First-principles data

DFT (r2SCAN) predicts that V4C3 (#12) has a cell volume (Z = 2) of 138.7 Å³.